Simulation summary

- amorphous As36In7Se57: r2SCAN+rVV10 (remark: a learned potential made the glass) ρ 4.634 g cm⁻³, Young's modulus 17.863 GPa, mean coordination number 2.620, average bond length 2.484 Å, ΔE_form -0.122 eV atom⁻¹
- triclinic Li3AgH4Se2S2 [P1, No. 1], 1:1 superlattice: HSE06 hybrid DFT mass density 2.773 g cm⁻³, ⟨d_NN⟩ 1.775 Å, a-axis lattice constant 5.810 Å, lattice constant b 5.832 Å, unit-cell parameter c 6.283 Å, average Se nearest-neighbor distance 1.467 Å
- Se50Te50 glass: r2SCAN+rVV10 (remark: a learned potential made the glass) ρ 5.15 g cm⁻³
- MgHf2N [Cmcm]: r2SCAN meta-GGA mass density 9.79 g cm⁻³, energy above the convex hull of competing phases 112 meV per atom, cohesive energy of the solid 5.71 eV atom⁻¹, density of states at the Fermi level 0.47 per eV per atom
- amorphous Hf51Ti27Si22 oxide: r2SCAN+rVV10 (remark: a learned potential made the glass) ρ 6.43 g cm⁻³
- orthorhombic HfTiMn4 [Cmc21, No. 36]: r2SCAN meta-GGA mass density 8.15 g cm⁻³, density of states at the Fermi level 0.596 per eV per atom
- β-indium monoselenide [P63/mmc, No. 194]: r2SCAN+rVV10 mass density 5.47 g cm⁻³, energy above the convex hull of competing phases -42 meV per atom, cohesive energy of the solid 3.32 eV atom⁻¹ [expt.: density = 5.55 g/cm³ (hexagonal)]
- Mo [P63/mmc]: r2SCAN meta-GGA mass density 9.98 g cm⁻³, cohesive energy of the solid 5.13 eV atom⁻¹, density of states at the Fermi level 1.141 per eV per atom [expt.: Mo (Im-3m): density = 10.22 g/cm³ (at STP); Mo (bcc, Im-3m): cohesive energy = 6.81 eV per atom]
- Hf4C2SbP [P-6m2]: r2SCAN meta-GGA mass density 11.40 g cm⁻³, ⟨d_NN⟩ 2.437 Å, a-axis lattice constant 3.408 Å, unit-cell parameter c 12.90 Å, mean bond length between the Hf site and its 3 nearest neighbours 2.319 Å
- Sr2LaMn2FeO9 [P-3c1]: r2SCAN+U mass density 6.06 g cm⁻³, energy above the convex hull of competing phases -4 meV per atom
- NaCa2Ni2O6 [C2/c]: r2SCAN+U mass density 4.33 g cm⁻³, energy above the convex hull of competing phases 57 meV per atom
- rhombohedral CuBiSe2 [R3m, No. 160]: r2SCAN meta-GGA mass density 6.403 g cm⁻³, ⟨d_NN⟩ 2.608 Å, a-axis lattice constant 4.095 Å, unit-cell parameter c 23.06 Å, mean bond length between the Cu site and its 6 nearest neighbours 2.805 Å
- cubic Nb6InSn [Pm-3, No. 200], ε_[001] = -2%, uniaxial: r2SCAN meta-GGA mass density 8.834 g cm⁻³, ⟨d_NN⟩ 2.681 Å, shortest Sn–X distance (X in the first shell) 2.935 Å, maximum first-shell bond length around tin 2.968 Å, mean strain normal to the load axis 0.770 %
- monoclinic Ag2ZnSiSe4 [Pc, No. 7]: DFT (PBEsol) mass density 5.522 g cm⁻³, ⟨d_NN⟩ 2.384 Å, a-axis lattice constant 6.686 Å, lattice constant b 6.879 Å, unit-cell parameter c 10.53 Å, lattice angle β of the conventional cell 129.1 °
- orthorhombic Ti3WMo2B4 [Amm2, No. 38]: r2SCAN meta-GGA mass density 8.27 g cm⁻³, energy above the convex hull of competing phases 37 meV per atom, cohesive energy of the solid 6.48 eV atom⁻¹, density of states at the Fermi level 0.34 per eV per atom
- Mg2Pd2Ga [Immm]: r2SCAN meta-GGA mass density 6.37 g cm⁻³, energy above the convex hull of competing phases 31 meV per atom, cohesive energy of the solid 3.51 eV atom⁻¹, density of states at the Fermi level 0.34 per eV per atom
- Se49.3Te35.7Sb10Si5 glass: a learned potential ρ 4.916 g cm⁻³, atomic number density 30.188 atoms/nm³
- MgZr2N3 [Immm]: r2SCAN meta-GGA mass density 5.94 g cm⁻³, energy above the convex hull of competing phases 19 meV per atom, cohesive energy of the solid 6.30 eV atom⁻¹, density of states at the Fermi level 0.20 per eV per atom
- monoclinic CaMnB2O5 [P21/c, No. 14]: r2SCAN+U mass density 3.34 g cm⁻³, energy above the convex hull of competing phases -1 meV per atom
- orthorhombic ZrTi2Nb [Pbcm, No. 57]: r2SCAN meta-GGA mass density 6.13 g cm⁻³, energy above the convex hull of competing phases 43 meV per atom, cohesive energy of the solid 5.33 eV atom⁻¹, density of states at the Fermi level 1.10 per eV per atom
- orthorhombic Nb3MoN6 [Pmc21, No. 26]: r2SCAN meta-GGA mass density 7.75 g cm⁻³, energy above the convex hull of competing phases 13 meV per atom, cohesive energy of the solid 6.34 eV atom⁻¹, density of states at the Fermi level 0.11 per eV per atom
- tetragonal NdCoSi [P4/nmm, No. 129]: r2SCAN meta-GGA mass density 6.72 g cm⁻³, energy above the convex hull of competing phases -59 meV per atom, density of states at the Fermi level 0.32 per eV per atom
- rhombohedral NaTlSr3O4 [R-3m, No. 166]: r2SCAN+rVV10 mass density 5.89 g cm⁻³, energy above the convex hull of competing phases 21 meV per atom, cohesive energy of the solid 4.67 eV atom⁻¹
- amorphous Bi61La25Si14 oxide: r2SCAN+rVV10 (remark: a learned potential made the glass) ρ 7.285 g cm⁻³, Young's modulus 49.170 GPa, average cation coordination 5.234, average bond length 2.268 Å, ΔE_form -2.189 eV atom⁻¹
- orthorhombic LiSiPS [Pca21, No. 29]: r2SCAN meta-GGA mass density 2.10 g cm⁻³, energy above the convex hull of competing phases -3 meV per atom, cohesive energy of the solid 3.98 eV atom⁻¹
- VMo4N6 [P6322]: r2SCAN meta-GGA mass density 7.55 g cm⁻³, energy above the convex hull of competing phases 69 meV per atom, cohesive energy of the solid 5.74 eV atom⁻¹
- hexagonal Mg14ZnGa [P-6m2, No. 187]: r2SCAN meta-GGA mass density 2.32 g cm⁻³, energy above the convex hull of competing phases 36 meV per atom, cohesive energy of the solid 1.78 eV atom⁻¹, density of states at the Fermi level 0.36 per eV per atom
- amorphous Ge43Te38Se19: r2SCAN+rVV10 (remark: a learned potential made the glass) ρ 5.19 g cm⁻³
- tetragonal Cd2TeSe [P-4m2, No. 115]: r2SCAN meta-GGA mass density 5.599 g cm⁻³, ⟨d_NN⟩ 2.719 Å, mean interatomic distance between tellurium and its 4 nearest neighbouring atoms 2.815 Å, mean interatomic distance between selenium and its 4 nearest neighbouring atoms 2.687 Å
- Ba3Sr4O7 [R-3m]: r2SCAN meta-GGA mass density 5.50 g cm⁻³, energy above the convex hull of competing phases 22 meV per atom, cohesive energy of the solid 5.23 eV atom⁻¹
- monoclinic Cs3YBi2Se6 [C2/m, No. 12]: r2SCAN+rVV10 mass density 5.78 g cm⁻³, energy above the convex hull of competing phases -1 meV per atom, cohesive energy of the solid 3.63 eV atom⁻¹
- La3Bi5O12 [P21]: r2SCAN+U mass density 7.46 g cm⁻³